Calculated properties

- VRuCuZn (F-43m): PBEsol conventional cell volume 204.6 Å³, number of atoms in the cell 16
- LaSbTi2O6 (R3): PBEsol (remark: doubtful) conventional cell volume (hexagonal axes) 358.6 Å³, number of formula units Z 3
- HfRhCuSi2 (I-4m2): HSE06 conventional cell volume (10 atoms) 145.3 Å³
- LaLuN2 (P4/mmm): LDA conventional cell volume (Z = 1) 61.48 Å³, volume per atom 15.37 Å³
- Mg2PbHg4Te7 (R3m): r2SCAN conventional cell volume (hexagonal axes) 1536 Å³, number of formula units Z 3
- SO2Cl2 (Fdd2): r²SCAN+D3(BJ) conventional cell volume (Z = 8) 827.0 Å³, volume per atom 20.68 Å³
- TeI2 (P42/mnm): PBE+D3+SOC conventional cell volume (Z = 2) 275.2 Å³, volume per atom 45.86 Å³
- K3SmCl6 (R3): r²SCAN+rVV10 conventional cell volume (hexagonal axes, Z = 3) 973.8 Å³
- MnPdO4 (P-1): vdW-DF-cx conventional cell volume (Z = 1) 64.59 Å³
- Zn3CdTe4 (P-43m): LDA conventional cell volume 228.2 Å³, number of atoms in the cell 8
- TaMo (Fd-3m): r2SCAN conventional cell volume 267.4 Å³, number of formula units Z 8
- alpha-CsCl (Pm-3m): rVV10 conventional cell volume 68.80 Å³, number of formula units Z 1
- GeC3 (P-4m2): GFN1-xTB (tight binding) conventional cell volume 34.49 Å³, number of formula units Z 1
- SnSi11 (R3): LDA conventional cell volume (hexagonal axes) 742.2 Å³, number of atoms in the cell 36
- Mn2CrSbS6 (C2/m): r²SCAN+rVV10 conventional cell volume 794.0 Å³, number of formula units Z 4
- TlBiS2 (R-3m): r²SCAN+D4 conventional cell volume (hexagonal axes) 325.8 Å³, number of atoms in the cell 12
- Sr2MgCd3In2Sn2 (C2): PET-OMAD-S (machine-learned potential) conventional cell volume 536.0 Å³, number of atoms in the cell 20, volume per atom 26.80 Å³
- 2H-BaMnO3 (P6_3/mmc): r2SCAN conventional cell volume 135.8 Å³, number of atoms in the cell 10
- Cs3N2Br9 (Cm): r2SCAN conventional cell volume (28 atoms) 1145 Å³
- Sn2SSe (P3m1): PBEsol conventional cell volume 105.3 Å³, number of formula units Z 1, volume per atom 26.32 Å³
- Ta3NbMo2 (P4/mmm): r2SCAN conventional cell volume (6 atoms) 102.6 Å³
- Pb11In6SnTe12I6 (P2): r²SCAN+rVV10 conventional cell volume (Z = 1) 1288 Å³
- In3AlSb4 (Pm): r²SCAN+SOC conventional cell volume 268.9 Å³, number of formula units Z 1
- LaAs2O4I (P4/mmm): LDA conventional cell volume (8 atoms) 125.2 Å³, volume per atom 15.65 Å³
- ZrAuZn4 (P6/mmm): LDA conventional cell volume 90.49 Å³, number of atoms in the cell 6
- Sr3Ga3TaSi2O14 (P321): r2SCAN conventional cell volume 303.8 Å³, number of formula units Z 1
- SiBi4Te7 (P-3m1): GFN1-xTB (tight binding) conventional cell volume 342.1 Å³, number of formula units Z 1, volume per atom 28.51 Å³
- Ca2Au15In2 (R-3m): r2SCAN conventional cell volume (hexagonal axes, 57 atoms) 1145 Å³
- CsKNiCl5 (Imm2): HSE06 conventional cell volume (Z = 2) 509.4 Å³, volume per atom 31.84 Å³
- Ti2TaMoGe2 (Pmc2_1): r2SCAN conventional cell volume 195.4 Å³, number of formula units Z 2
- NpReB4 (Pbam): PBEsol conventional cell volume (Z = 4) 240.0 Å³, volume per atom 10.00 Å³
- half-Heusler YNiBi: r2SCAN conventional cell volume 268.3 Å³, number of atoms in the cell 12